Calculated properties

DFT-r2SCAN run on MnMoV4 (space group P4/mmm) finished: mean V Bader volume = 12.0 Å3, mean Mo Bader volume = 17.6 Å3, mean Mn Bader volume = 15.0 Å3